[r²SCAN] orthorhombic dimolybdenum carbide: phonon energy ħω below which 50% of the resistivity ρ(77 K) arises = 18 meV
[r²SCAN] tetragonal HoCo2Si2 (I4/mmm, tetragonal): phonon energy ħω below which 50% of the resistivity ρ(77 K) arises = 14 meV
[r²SCAN] Y8C3O (R-3m): phonon energy ħω below which 50% of the resistivity ρ(77 K) arises = 17 meV